{"compound": "TbGa6", "space_group": "P4/nbm", "method": "r2SCAN", "intraband plasma frequency [eV]": 4.54, "rms electron group velocity at E_F [×10⁵ m/s]": 10.8, "bulk resistivity × electron mean free path [×10⁻¹⁶ Ω m²]": 27.2, "lowest free-carrier plasma energy [eV]": 2.79, "ħω_p (max) [eV]": 5.20, "resistivity–mean free path product along the best axis [×10⁻¹⁶ Ω m²]": 21.4}
{"compound": "CuMgSbSe3", "space_group": "P21/m", "method": "r2SCAN", "intraband plasma frequency [eV]": 1.19, "rms electron group velocity at E_F [×10⁵ m/s]": 2.49, "bulk resistivity × electron mean free path [×10⁻¹⁶ Ω m²]": 95.7, "lowest free-carrier plasma energy [eV]": 0.67, "ħω_p (max) [eV]": 1.73, "resistivity–mean free path product along the best axis [×10⁻¹⁶ Ω m²]": 47.8}
{"compound": "LaAu2In3", "space_group": "C2/m", "method": "r2SCAN", "intraband plasma frequency [eV]": 3.26, "rms electron group velocity at E_F [×10⁵ m/s]": 5.51, "bulk resistivity × electron mean free path [×10⁻¹⁶ Ω m²]": 27.6, "lowest free-carrier plasma energy [eV]": 2.35, "ħω_p (max) [eV]": 4.11, "resistivity–mean free path product along the best axis [×10⁻¹⁶ Ω m²]": 17.5}
{"compound": "YCuGa3", "space_group": "I-4m2", "method": "r2SCAN", "intraband plasma frequency [eV]": 4.49, "rms electron group velocity at E_F [×10⁵ m/s]": 8.36, "bulk resistivity × electron mean free path [×10⁻¹⁶ Ω m²]": 21.8, "lowest free-carrier plasma energy [eV]": 3.37, "ħω_p (max) [eV]": 4.95, "resistivity–mean free path product along the best axis [×10⁻¹⁶ Ω m²]": 19.1}
{"compound": "BaAlSi2", "space_group": "Pnma", "method": "r2SCAN", "intraband plasma frequency [eV]": 1.25, "rms electron group velocity at E_F [×10⁵ m/s]": 2.81, "bulk resistivity × electron mean free path [×10⁻¹⁶ Ω m²]": 98.6, "lowest free-carrier plasma energy [eV]": 0.90, "ħω_p (max) [eV]": 1.75, "resistivity–mean free path product along the best axis [×10⁻¹⁶ Ω m²]": 57.3}
{"compound": "Hf6BP2", "space_group": "P-62m", "method": "r2SCAN", "intraband plasma frequency [eV]": 2.68, "rms electron group velocity at E_F [×10⁵ m/s]": 4.57, "bulk resistivity × electron mean free path [×10⁻¹⁶ Ω m²]": 32.5, "lowest free-carrier plasma energy [eV]": 1.49, "ħω_p (max) [eV]": 4.14, "resistivity–mean free path product along the best axis [×10⁻¹⁶ Ω m²]": 14.1}
{"compound": "Ca2Mg3Cd", "space_group": "P63/mmc", "method": "r2SCAN", "intraband plasma frequency [eV]": 3.86, "rms electron group velocity at E_F [×10⁵ m/s]": 5.47, "bulk resistivity × electron mean free path [×10⁻¹⁶ Ω m²]": 19.2, "lowest free-carrier plasma energy [eV]": 3.77, "ħω_p (max) [eV]": 4.02, "resistivity–mean free path product along the best axis [×10⁻¹⁶ Ω m²]": 18.1}
{"compound": "TiTaFe2", "space_group": "P4/mmm", "method": "r2SCAN", "intraband plasma frequency [eV]": 4.74, "rms electron group velocity at E_F [×10⁵ m/s]": 4.76, "bulk resistivity × electron mean free path [×10⁻¹⁶ Ω m²]": 10.8, "lowest free-carrier plasma energy [eV]": 4.73, "ħω_p (max) [eV]": 4.76, "resistivity–mean free path product along the best axis [×10⁻¹⁶ Ω m²]": 10.6}
{"compound": "La5CO4", "space_group": "Immm", "method": "r2SCAN", "intraband plasma frequency [eV]": 4.71, "rms electron group velocity at E_F [×10⁵ m/s]": 6.61, "bulk resistivity × electron mean free path [×10⁻¹⁶ Ω m²]": 15.2, "lowest free-carrier plasma energy [eV]": 4.23, "ħω_p (max) [eV]": 5.20, "resistivity–mean free path product along the best axis [×10⁻¹⁶ Ω m²]": 12.6}
{"compound": "Yb2Tl", "space_group": "Pnma", "method": "r2SCAN", "intraband plasma frequency [eV]": 1.54, "rms electron group velocity at E_F [×10⁵ m/s]": 1.38, "bulk resistivity × electron mean free path [×10⁻¹⁶ Ω m²]": 32.2, "lowest free-carrier plasma energy [eV]": 1.27, "ħω_p (max) [eV]": 1.93, "resistivity–mean free path product along the best axis [×10⁻¹⁶ Ω m²]": 21.1}
{"compound": "Ti4CuGe3", "space_group": "I4/mcm", "method": "r2SCAN", "intraband plasma frequency [eV]": 2.52, "rms electron group velocity at E_F [×10⁵ m/s]": 2.31, "bulk resistivity × electron mean free path [×10⁻¹⁶ Ω m²]": 20.7, "lowest free-carrier plasma energy [eV]": 2.21, "ħω_p (max) [eV]": 3.06, "resistivity–mean free path product along the best axis [×10⁻¹⁶ Ω m²]": 14.6}
{"compound": "Ti6TaBi", "space_group": "Amm2", "method": "r2SCAN", "intraband plasma frequency [eV]": 1.46, "rms electron group velocity at E_F [×10⁵ m/s]": 1.36, "bulk resistivity × electron mean free path [×10⁻¹⁶ Ω m²]": 34.5, "lowest free-carrier plasma energy [eV]": 1.15, "ħω_p (max) [eV]": 1.91, "resistivity–mean free path product along the best axis [×10⁻¹⁶ Ω m²]": 22.3}
{"compound": "La2Pd3Zn2", "space_group": "Cmcm", "method": "r2SCAN", "intraband plasma frequency [eV]": 3.21, "rms electron group velocity at E_F [×10⁵ m/s]": 3.82, "bulk resistivity × electron mean free path [×10⁻¹⁶ Ω m²]": 19.5, "lowest free-carrier plasma energy [eV]": 2.99, "ħω_p (max) [eV]": 3.34, "resistivity–mean free path product along the best axis [×10⁻¹⁶ Ω m²]": 18.2}
{"compound": "Sc2GaC", "space_group": "C2/c", "method": "r2SCAN", "intraband plasma frequency [eV]": 3.20, "rms electron group velocity at E_F [×10⁵ m/s]": 3.34, "bulk resistivity × electron mean free path [×10⁻¹⁶ Ω m²]": 26.1, "lowest free-carrier plasma energy [eV]": 0.61, "ħω_p (max) [eV]": 3.91, "resistivity–mean free path product along the best axis [×10⁻¹⁶ Ω m²]": 18.1}
{"compound": "MnCrBr6", "space_group": "C2/m", "method": "r2SCAN+U+rVV10", "intraband plasma frequency [eV]": 1.42, "rms electron group velocity at E_F [×10⁵ m/s]": 1.95, "bulk resistivity × electron mean free path [×10⁻¹⁶ Ω m²]": 56.1, "lowest free-carrier plasma energy [eV]": 0.91, "ħω_p (max) [eV]": 2.05, "resistivity–mean free path product along the best axis [×10⁻¹⁶ Ω m²]": 33.9}
{"compound": "Ni2RuCu", "space_group": "P4/mmm", "method": "r2SCAN", "intraband plasma frequency [eV]": 5.54, "rms electron group velocity at E_F [×10⁵ m/s]": 4.24, "bulk resistivity × electron mean free path [×10⁻¹⁶ Ω m²]": 7.76, "lowest free-carrier plasma energy [eV]": 4.28, "ħω_p (max) [eV]": 6.07, "resistivity–mean free path product along the best axis [×10⁻¹⁶ Ω m²]": 6.50}